## Rb₂CrO₃ [C2/c]
r2SCAN+U results
formation energy relative to the convex hull: 12 meV/atom
ρ: 4.41 g/cm3

## In2HfSe3 [P21/m]
r2SCAN+rVV10 results
formation energy relative to the convex hull: 47 meV/atom
cohesive energy (E_coh): 4.29 eV/atom
ρ: 6.64 g/cm3
ΔE_f with SOC: -0.939 eV/atom

## Fr₂PbF₆ [P3̄m1]
DFT-r2SCAN results
formation energy relative to the convex hull: 0.0 meV/atom
ρ: 6.73 g/cm3
ΔE_f with SOC: -2.586 eV/atom

## MgGeN2 [Cm]
DFT-r2SCAN results
formation energy relative to the convex hull: 99 meV/atom
cohesive energy (E_coh): 4.43 eV/atom
ρ: 4.40 g/cm3
measured: MgGeN2 (Pna21): density 4.41 g/cm³ (X-ray density, X-ray powder diffraction)

## Cd₂ZnAsI₃ [Pm]
r2SCAN+rVV10 results
formation energy relative to the convex hull: 33 meV/atom
cohesive energy (E_coh): 2.17 eV/atom
ρ: 5.02 g/cm3
ΔE_f with SOC: -0.481 eV/atom

## SnTe2 [I-42d]
r2SCAN+rVV10 results
formation energy relative to the convex hull: 64 meV/atom
cohesive energy (E_coh): 2.96 eV/atom
ρ: 5.51 g/cm3
ΔE_f with SOC: -0.132 eV/atom

## SrPbCdO₂Br₂ [Cm]
DFT-r2SCAN results
formation energy relative to the convex hull: 0.0 meV/atom
cohesive energy (E_coh): 3.79 eV/atom
ρ: 6.11 g/cm3
ΔE_f with SOC: -1.747 eV/atom

## NaAcNbN3 [C2/c]
DFT-r2SCAN results
formation energy relative to the convex hull: 7 meV/atom
cohesive energy (E_coh): 5.38 eV/atom
ρ: 7.06 g/cm3
ΔE_f with SOC: -1.142 eV/atom

## RbK₃As₂O₅ [Cm]
DFT-r2SCAN results
formation energy relative to the convex hull: 27 meV/atom
cohesive energy (E_coh): 3.83 eV/atom
ρ: 3.29 g/cm3

## Nb₃ReSe₈ [Cm]
r2SCAN+rVV10 results
formation energy relative to the convex hull: 4 meV/atom
cohesive energy (E_coh): 5.05 eV/atom
ρ: 7.01 g/cm3
ΔE_f with SOC: -0.879 eV/atom

## C₁₄H₁₂Ag₂N₂O₄ [C2/c]
r2SCAN+rVV10 results
formation energy relative to the convex hull: 231 meV/atom
cohesive energy (E_coh): 5.02 eV/atom
ρ: 2.46 g/cm3

## K2Mg2AsP [P4mm]
r2SCAN+rVV10 results
formation energy relative to the convex hull: 2 meV/atom
cohesive energy (E_coh): 2.85 eV/atom
ρ: 2.53 g/cm3